MgRh3Al2 (P4/mmm)
functional: r2SCAN meta-GGA
hyperbolic window width: 0.00 eV
interband ε2 averaged over 800–2500 nm: 22

tetragonal Sn₂Pd₂La (No. 129)
functional: r2SCAN meta-GGA
hyperbolic window width: 0.00 eV
interband ε2 averaged over 800–2500 nm: 27

tetragonal AlWSi (No. 107)
functional: r2SCAN meta-GGA
hyperbolic window width: 0.02 eV
interband ε2 averaged over 800–2500 nm: 19

Mg2ScNb3N6 (C2/m)
functional: r2SCAN meta-GGA
hyperbolic window width: 0.71 eV
interband ε2 averaged over 800–2500 nm: 14

monoclinic Al₇Cu₄Y₃ (No. 12)
functional: r2SCAN meta-GGA
hyperbolic window width: 0.00 eV
interband ε2 averaged over 800–2500 nm: 42

AuSn (P21/m)
functional: r2SCAN meta-GGA
hyperbolic window width: 0.00 eV
interband ε2 averaged over 800–2500 nm: 46

orthorhombic AuPd₂Ca₂ (No. 71)
functional: r2SCAN meta-GGA
hyperbolic window width: 0.00 eV
interband ε2 averaged over 800–2500 nm: 21

monoclinic Ga₂Eu₃ (No. 15)
functional: r2SCAN meta-GGA
hyperbolic window width: 0.00 eV
interband ε2 averaged over 800–2500 nm: 33

orthorhombic MoNb₅ (No. 65)
functional: r2SCAN meta-GGA
hyperbolic window width: 0.00 eV
interband ε2 averaged over 800–2500 nm: 29

AgGa5Al6 (C2/m)
functional: r2SCAN meta-GGA
hyperbolic window width: 0.00 eV
interband ε2 averaged over 800–2500 nm: 100

Cu15Zn4Si (P4/mmm)
functional: r2SCAN meta-GGA
hyperbolic window width: 0.00 eV
interband ε2 averaged over 800–2500 nm: 21

AgTe5 (Cmcm)
functional: r²SCAN+rVV10
hyperbolic window width: 0.00 eV
interband ε2 averaged over 800–2500 nm: 62

hexagonal CuPt₆CaB₂ (No. 191)
functional: r2SCAN meta-GGA
hyperbolic window width: 0.00 eV
interband ε2 averaged over 800–2500 nm: 32

tetragonal ZnRuLa₂C (No. 123)
functional: r2SCAN meta-GGA
hyperbolic window width: 0.00 eV
interband ε2 averaged over 800–2500 nm: 32

rhombohedral Al₂IrSr₂ (No. 166)
functional: r2SCAN meta-GGA
hyperbolic window width: 0.00 eV
interband ε2 averaged over 800–2500 nm: 19

orthorhombic AgPd₃Ca₃ (No. 63)
functional: r2SCAN meta-GGA
hyperbolic window width: 0.00 eV
interband ε2 averaged over 800–2500 nm: 28

orthorhombic Ga₃PdSc₄ (No. 25)
functional: r2SCAN meta-GGA
hyperbolic window width: 0.00 eV
interband ε2 averaged over 800–2500 nm: 39

orthorhombic GaZn₅Mg₆ (No. 65)
functional: r2SCAN meta-GGA
hyperbolic window width: 0.00 eV
interband ε2 averaged over 800–2500 nm: 58

monoclinic Ga₅Mg (No. 12)
functional: r2SCAN meta-GGA
hyperbolic window width: 0.00 eV
interband ε2 averaged over 800–2500 nm: 86

tetragonal Rh₇ScCa₂As₃ (No. 119)
functional: r2SCAN meta-GGA
hyperbolic window width: 0.00 eV
interband ε2 averaged over 800–2500 nm: 42

rhombohedral Au₂Pt₇Ba₃ (No. 166)
functional: r2SCAN meta-GGA
hyperbolic window width: 0.00 eV
interband ε2 averaged over 800–2500 nm: 24

CaNiZn (Pnma)
functional: r2SCAN meta-GGA
hyperbolic window width: 0.00 eV
interband ε2 averaged over 800–2500 nm: 35

hexagonal Zn₄MgLa (No. 191)
functional: r2SCAN meta-GGA
hyperbolic window width: 0.00 eV
interband ε2 averaged over 800–2500 nm: 38

MgPd2Zn10 (Fmmm)
functional: r2SCAN meta-GGA
hyperbolic window width: 0.00 eV
interband ε2 averaged over 800–2500 nm: 72